First-principles data

formula  space group  system  theory  remark  result  experimental value
trigonal Cr-Al compound Cr2Al(01-11) surface  #164  -  r²SCAN+rVV10  -  surface energy 2.27 J/m²  -
rhombohedral titanium tantalum carbide TiTaC2  #166  -  r2SCAN  -  resistivity at 300 K (a) 16 μΩ cm; resistivity at 300 K (c) 15 μΩ cm  -
orthorhombic K-Cd-Pb compound K2CdPb  #63  p-type conduction  r²SCAN with spin–orbit coupling  The undoped crystal's own electrons and holes change the coefficient by 10 μV/K or more up to 10¹⁸ per cm³ at 300 K, up to 10²⁰ at 600 K and up to 10²⁰ at 900 K, and the second set's often at heavier doping and lower temperature too. Those values, of which some even have their sign reversed, hang on the gap, and on giving electrons and holes the same relaxation time. r2SCAN usually makes a gap too narrow. HSE06 gives these bands a gap of 0.36 eV  Seebeck coefficient at 300 K (doping 1e+18 per cm³) 338 μV/K; Seebeck coefficient at 300 K (doping 1e+19 per cm³) 429 μV/K; Seebeck coefficient at 300 K (doping 1e+20 per cm³) 242 μV/K; Seebeck coefficient at 300 K (doping 1e+21 per cm³) 88 μV/K  -
sulvanite Cu3NbS4  P-43m  interstitial S  r²SCAN with HSE06 band edges  -  unpaired electrons (charge +1) 1; unpaired electrons (charge 0) 0.00  -
Pb2O(SO4)  C2/m  (001) surface, ending in O over S, from the bulk band edges  HSE06  -  surface ionization energy 7.92 eV  -
orthorhombic Sc-Ru-Pt compound Sc6RuPt5  #65  -  r2SCAN  -  interband ε2 (3 eV) 5.9; interband ε2 (5 eV) 17  -
tetragonal Y-Ru-Pd compound Y2RuPd  #123  -  r2SCAN  -  electron phonon coupling lambda 0.14; three lowest branches share of lambda 27 %; superconducting temperature 0.00 K; superconducting temperature anisotropic 0.00 K; Sommerfeld coefficient with phonon enhancement 4.1 mJ/(K² mol of formula units); states of both spins at Fermi level 0.38 per eV per atom  -
trigonal indium gallium aluminum antimonide In2Ga3Al3Sb8  #156  -  HSE06  -  volume 30.5 Å³ per atom  -
BaAgZnIn2  Imm2  -  r2SCAN  -  permittivity at 633 nm (ε1) -2.8; permittivity at 633 nm (ε2) 24  -
orthorhombic potassium bismuth copper sulfide K3Bi5Cu2S10  #58  -  r²SCAN+rVV10  -  band centre from the valence band top (filled shells, Cu 3d) -1.52 eV; electrons per atom (filled shells, S 3p) 4.8; band centre from the valence band top (filled shells, S 3p) -2.96 eV  -
triclinic BaSbSe2F(001) surface  #2  Se-terminated, with Sb2Se beneath, from the bulk band edges  r²SCAN+rVV10  -  surface electron affinity 4.30 eV  -
tetragonal cesium sodium mercury telluride CsNaHgTe2(100) surface  #119  4.8 Å thick  PBEsol  -  surface energy 0.20 J/m²  -
GdIr2  Fd-3m  -  r2SCAN  -  mean Bader charge (Gd) 1.58 e; mean Bader charge (Ir) -0.79 e  -
TlF3  Pnma  (010) surface, ending in F over TlF  r2SCAN  -  outer atoms move out from slab middle (F) -0.03 Å  -
monoclinic lanthanum iridium gold telluride La6Ir2AuTe3  #12  -  r²SCAN+rVV10  -  formation energy -1.31 eV per atom  -
trigonal scandium indium gallium nitride ScIn3Ga2N6  #156  -  r2SCAN  -  electron effective mass 0.15 electron masses  -
tetragonal magnesium cadmium zinc sulfide Mg2CdZn2S5  #119  -  Meep, on r²SCAN with the gap of HSE06  -  efficiency of a flat lens's zone at 633 nm 39.4 %  -
tetragonal lithium aluminum indium selenide Li2AlInSe4  #82  -  r²SCAN+D4  -  electron effective mass 0.30 electron masses  -
Bi2Mg4O9  P-3c1  interstitial H, in equilibrium with the phases into which the crystal would decompose  r²SCAN with HSE06 band edges  further charges may be stable  formation energy with Fermi level in mid gap 0.17 eV  -
orthorhombic Hf3NiPd2GaAl2  #38  -  r2SCAN  -  colour CIELAB (L*) 79; colour CIELAB (a*) 0.00; colour CIELAB (b*) 3; colour CIELAB (C*) 3  -
HgCl  I4/mmm  -  PET-MAD (a learned potential that was trained on r²SCAN), at its own relaxed structure and not DFT's  -  formation energy -0.71 eV per atom  formation enthalpy -0.6861 eV/atom (calomel, 298 K)
monoclinic LiPSeS2  #12  -  r²SCAN shifted to the HSE06 gap  -  theoretical onset above band gap 0.33 eV; onset of direct absorption at 10 per μm 2.98 eV; direct absorption at 589 nm 0.00 per μm; efficiency of an ideal solar cell 0.5 μm thick by direct absorption 7.9 %  -
tetragonal NaTPB(110) surface  #121  H-terminated, with C beneath  r²SCAN+rVV10  -  theoretical gap at face 3.97 eV  -
monoclinic K2PBr5  #5  -  rMS-RPBEl  doubtful  hole mass (harmonic mean over directions) 2.080 m_e  -
tetragonal Sr-Ir compound Sr2Ir  #140  -  r2SCAN  -  density of states within about 0.2 eV of the Fermi level 0.500 states/eV per atom; energy relative to the Fm-3m structure 6.16 meV/atom  -
triclinic C12H8Cl6O2  #2  -  r²SCAN+rVV10  -  energy above hull 270 meV/atom; cohesive energy 4.66 eV/atom; density 1.85 g/cm³  -
orthorhombic yttrium hafnium fluoride YHf2F11  #72  -  r2SCAN  -  mean Bader charge (Y) 2.47 e; mean Bader charge (Hf) 2.96 e; mean Bader charge (F) -0.76 e  -
monoclinic Ca-Pd-Zn compound Ca3Pd2Zn4  #12  -  r2SCAN  -  electrons per atom (filled shells, Pd 4d) 9.7; band centre from the Fermi level (filled shells, Pd 4d) -2.98 eV; electrons per atom (filled shells, Zn 3d) 10; band centre from the Fermi level (filled shells, Zn 3d) -7.37 eV  -
MgCoSnF6  P312  -  r²SCAN+U  -  largest spin moment within a sphere 2.65 μB  -
tetragonal vanadium cobalt antimonide V4Co5Sb5  #82  -  r²SCAN shifted to the HSE06 gap  -  theoretical onset above band gap 0.38 eV; onset of direct absorption at 10 per μm 1.82 eV; direct absorption at 589 nm 50 per μm; efficiency of an ideal solar cell 0.5 μm thick by direct absorption 20.6 %  -
tetragonal Mn-Pd compound Mn2Pd3  #139  up-up-down magnetic order  MS-B86bl  -  density of states within about 0.4 eV of the Fermi level 0.434 states/eV per atom; spin polarisation near the Fermi level -3.42 %; largest spin moment on one atom 4.056 μB; energy relative to the parallel start -56.03 meV per Mn atom  Mn2Pd3 (phase not stated): ordered moment 4.3 μB (for Mn, neutron diffraction)
TaTiMo2  Cmmm  -  EAM (force field)  -  lowest optical phonon at the zone centre (negative if imaginary) 83.74 cm⁻¹  -